With optPBE-vdW, we obtain for a neutral missing hafnium atom (site 1 of 2) in Hf₃MnN (Cmcm) (30 atoms per supercell) a density of electronic states g(E) within roughly 0.4 eV on either side of the Fermi level of 0.893 states/eV per atom, a spin polarisation near the Fermi level of -12.56 %, a net magnetic moment of the simulation cell (spin only) of 5.314 μ_B and a largest atomic spin magnetic moment of 1.786 μ_B. With r2SCAN, we obtain for AlAsIn₂P₃Sb (Pm) a density of electronic states g(E) within roughly 0.4 eV on either side of the Fermi level of 0.091 states/eV per atom and a highest Γ-point phonon frequency of the simulation cell of 437.2 1/cm. Calculations on chromium replacing niobium in InNb₂ (I4/mmm) (1-in-18 replacement) with TM yield a density of electronic states g(E) within roughly 0.4 eV on either side of the Fermi level of 0.815 states/eV per atom. With PBEsol, we obtain for HfTa2W3C6 (P4mm) a density of electronic states g(E) within roughly 0.4 eV on either side of the Fermi level of 0.386 states/eV per atom, an arithmetic mean of the Voigt and Reuss shear moduli of 202.0 GPa, an isotropic Young's modulus in the Voigt–Reuss–Hill (VRH) scheme of 508.0 GPa, a C11 of 618.7 GPa, a C12 of 300.6 GPa and a C13 of 125.9 GPa. Calculations on Au₂Ta₃ (I4/mmm) with r2SCAN yield a density of electronic states g(E) within roughly 0.4 eV on either side of the Fermi level of 0.558 states/eV per atom. With r2SCAN+D3(BJ), we obtain for YIn7 (Fm-3m) a density of electronic states g(E) within roughly 0.4 eV on either side of the Fermi level of 0.460 states/eV per atom. With PBEsol, we obtain for a neutral missing palladium atom (site 1 of 4) in Fe₂Pd₉Rh (P4/mmm) (48 atoms per supercell) a density of electronic states g(E) within roughly 0.4 eV on either side of the Fermi level of 1.223 states/eV per atom, a spin polarisation near the Fermi level of -20.09 %, a net magnetic moment of the simulation cell (spin only) of 34.4 μ_B and a largest atomic spin magnetic moment of 3.333 μ_B. With LDA, we obtain for Co₂CuTa (Immm) a density of electronic states g(E) within roughly 0.4 eV on either side of the Fermi level of 0.539 states/eV per atom.